First-principles data

When the (110) MnP-type platinum monogermanide surface (Pnma) (t<sub>film</sub> = 9.4 Å) is calculated with HSE03, the D(E) averaged from about 0.2 eV below to about 0.2 eV above E<sub>F</sub> is 0.350 states/eV per atom.
When BaRhGe<sub>3</sub> (I4mm) is calculated with PBEsol, the D(E) averaged from about 0.2 eV below to about 0.2 eV above E<sub>F</sub> is 0.383 states/eV per atom, the unscreened plasma energy averaged over polarisation directions is 3.915 eV, the basal-plane Drude plasma energy ħω_p is 3.723 eV, the ω<sub>p</sub> ∥ c is 4.273 eV, the ρ<sub>0λ</sub> averaged over transport directions is 20.49 10⁻¹⁶ Ω m² and the in-plane ρλ product is 23.31 10⁻¹⁶ Ω m².
When NbAuAl<sub>2</sub> (P4/mmm) is calculated with r2SCAN+SOC, the D(E) averaged from about 0.2 eV below to about 0.2 eV above E<sub>F</sub> is 0.322 states/eV per atom and the ⟨v<sub>F</sub>⟩ is 4.847 10⁵ m/s.
We ran r²SCAN on TiAgCuAl (F-43m) and found that its D(E) averaged from about 0.2 eV below to about 0.2 eV above E<sub>F</sub> is 0.452 states/eV per atom, its ⟨v<sub>F</sub>⟩ is 4.760 10⁵ m/s, its isotropic shear modulus μ (Hill approximation) is 40.98 GPa, its polycrystalline Young's modulus (Hill) is 111.8 GPa, its elastic constant C<sub>11</sub> is 154.7 GPa and its elastic constant C<sub>12</sub> is 127.8 GPa.
We ran BLYP on Fe<sub>5</sub>Si (P-62m) ((0001) in-plane biaxial strain of +1%, no out-of-plane cell relaxation) and found that its D(E) averaged from about 0.2 eV below to about 0.2 eV above E<sub>F</sub> is 1.181 states/eV per atom, its near-E<sub>F</sub> spin polarization is -53.71 % and its highest spin moment of any atom is 2.444 μ_B.
We ran SCAN+rVV10 on Al<sub>2</sub>In<sub>3</sub>P<sub>4</sub>Sb (R3m) and found that its D(E) averaged from about 0.2 eV below to about 0.2 eV above E<sub>F</sub> is 0.057 states/eV per atom.
When the (001) B1 yttrium monoselenide surface (t<sub>film</sub> = 5.7 Å) is calculated with WC, the D(E) averaged from about 0.2 eV below to about 0.2 eV above E<sub>F</sub> is 0.413 states/eV per atom.
When Y<sub>3</sub>RhPd<sub>2</sub>Ga<sub>3</sub> (P-62m) (at the lattice parameters of Sc<sub>3</sub>RhPd<sub>2</sub>Ga<sub>3</sub>) is calculated with LDA, the D(E) averaged from about 0.2 eV below to about 0.2 eV above E<sub>F</sub> is 0.607 states/eV per atom.
We ran HSE06 on YZnSn (P63/mmc) and found that its D(E) averaged from about 0.2 eV below to about 0.2 eV above E<sub>F</sub> is 0.382 states/eV per atom.
When Ti<sub>2</sub>Ru<sub>3</sub>PtAl<sub>2</sub> (P4/mmm) is calculated with r²SCAN, the D(E) averaged from about 0.2 eV below to about 0.2 eV above E<sub>F</sub> is 0.238 states/eV per atom.
We ran r2SCAN+rVV10 on RhNi2Ag3 (P4/mmm) (on the lattice of RhNi2Zn3) and found that its D(E) averaged from about 0.2 eV below to about 0.2 eV above E<sub>F</sub> is 1.006 states/eV per atom, its near-E<sub>F</sub> spin polarization is -67.27 % and its highest spin moment of any atom is 0.682 μ_B.
When Ba<sub>2</sub>CuP<sub>2</sub> (Cmc2<sub>1</sub>) (shear strain of +1.5% between the [100] and [001] directions) is calculated with HSE06 (remark: doubtful: the run may have ended in a false, metastable or unconverged electronic or spin state), the D(E) averaged from about 0.2 eV below to about 0.2 eV above E<sub>F</sub> is 0.407 states/eV per atom.
We ran r2SCAN+SOC on the (110) TaIr surface (P4/mmm) (t<sub>film</sub> = 4.0 Å) and found that its D(E) averaged from about 0.2 eV below to about 0.2 eV above E<sub>F</sub> is 1.077 states/eV per atom.
When As3Cd2KZn2 (R-3m) is calculated with mBEEF, the D(E) averaged from about 0.2 eV below to about 0.2 eV above E<sub>F</sub> is 0.064 states/eV per atom.
When HfZr<sub>3</sub>Si<sub>2</sub>Ge<sub>2</sub> (Pm) (at the lattice parameters of HfTi<sub>3</sub>Si<sub>2</sub>Ge<sub>2</sub>) is calculated with r²SCAN, the D(E) averaged from about 0.2 eV below to about 0.2 eV above E<sub>F</sub> is 0.202 states/eV per atom.
When MnFe<sub>2</sub>Co<sub>3</sub> (P4/mmm) ((110) biaxial strain, ε = +2.4%) is calculated with PBEsol, the D(E) averaged from about 0.2 eV below to about 0.2 eV above E<sub>F</sub> is 0.473 states/eV per atom, the near-E<sub>F</sub> spin polarization is 27.45 %, the highest spin moment of any atom is 3.096 μ_B, the strain energy is 15.42 meV per atom and the average in-plane stress (σ<sub>xx</sub> + σ<sub>yy</sub>)/2 (tensile > 0) is 8.880 GPa.
We ran BLYP on NbNi<sub>2</sub>Si<sub>2</sub> (I4/mmm) and found that its D(E) averaged from about 0.2 eV below to about 0.2 eV above E<sub>F</sub> is 0.644 states/eV per atom.
We ran HISS on the (100) CaNiGe surface (P4/nmm) (t<sub>film</sub> = 12.4 Å) and found that its D(E) averaged from about 0.2 eV below to about 0.2 eV above E<sub>F</sub> is 0.444 states/eV per atom.
We ran OFR2 on Ti<sub>2</sub>Ag (I4/mmm) and found that its D(E) averaged from about 0.2 eV below to about 0.2 eV above E<sub>F</sub> is 0.642 states/eV per atom and its ⟨v<sub>F</sub>⟩ is 3.532 10⁵ m/s.
When fluorite-type PtSn<sub>2</sub> (Fm-3m) is calculated with HSE06, the D(E) averaged from about 0.2 eV below to about 0.2 eV above E<sub>F</sub> is 0.271 states/eV per atom and the ⟨v<sub>F</sub>⟩ is 10.62 10⁵ m/s.
When Ni<sub>7</sub>AlGe<sub>2</sub> (I4/mmm) is calculated with PBEsol, the D(E) averaged from about 0.2 eV below to about 0.2 eV above E<sub>F</sub> is 0.457 states/eV per atom.
We ran HISS on the (100) BaZnBiSb surface (I4/mmm) (t<sub>film</sub> = 11.3 Å) and found that its D(E) averaged from about 0.2 eV below to about 0.2 eV above E<sub>F</sub> is 0.290 states/eV per atom.
When hcp indium is calculated with WC, the D(E) averaged from about 0.2 eV below to about 0.2 eV above E<sub>F</sub> is 0.465 states/eV per atom and the ⟨v<sub>F</sub>⟩ is 13.29 10⁵ m/s.
We ran optB88-vdW on the (101) TaMoN surface (P4/nmm) (t<sub>film</sub> = 11.4 Å) (remark: doubtful) and found that its D(E) averaged from about 0.2 eV below to about 0.2 eV above E<sub>F</sub> is 0.533 states/eV per atom.
When CaRuSi<sub>3</sub> (Cmmm) is calculated with HSE06, the D(E) averaged from about 0.2 eV below to about 0.2 eV above E<sub>F</sub> is 0.359 states/eV per atom.
We ran r²SCAN on a (110)-oriented film of Pt<sub>4</sub>Pd<sub>5</sub>Zn<sub>4</sub> (around 14 Å in thickness, indices relative to the ordered structure's axes, outermost Pt exchanged for Ni) and found that its D(E) averaged from about 0.2 eV below to about 0.2 eV above E<sub>F</sub> is 0.505 states/eV per atom and its near-E<sub>F</sub> spin polarization is -15.00 %.
We ran BLYP on CoGe2 (I4/mcm) and found that its D(E) averaged from about 0.2 eV below to about 0.2 eV above E<sub>F</sub> is 0.431 states/eV per atom.
When AuZn<sub>5</sub> (P-62m) (at 7.5 GPa) is calculated with r2SCAN+SOC, the D(E) averaged from about 0.2 eV below to about 0.2 eV above E<sub>F</sub> is 0.149 states/eV per atom.
When La<sub>5</sub>P<sub>4</sub>Sb (C2/m) ((001) biaxial strain, ε = -0.5%) is calculated with PBEsol (remark: doubtful: the average over energy may be far from the value at the Fermi level itself, and can even change the other way), the D(E) averaged from about 0.2 eV below to about 0.2 eV above E<sub>F</sub> is 0.170 states/eV per atom.
We ran LDA on HfTe (P63mc) (remark: doubtful: the k-mesh, or the interpolation on it, may be too coarse) and found that its D(E) averaged from about 0.2 eV below to about 0.2 eV above E<sub>F</sub> is 0.622 states/eV per atom and its ⟨v<sub>F</sub>⟩ is 1.677 10⁵ m/s.
We ran PBEsol on GaAl<sub>4</sub>P<sub>4</sub>Bi (R3m) and found that its D(E) averaged from about 0.2 eV below to about 0.2 eV above E<sub>F</sub> is 0.105 states/eV per atom.
When PdAl<sub>3</sub> (P2<sub>1</sub>/m) is calculated with PBEsol, the D(E) averaged from about 0.2 eV below to about 0.2 eV above E<sub>F</sub> is 0.307 states/eV per atom.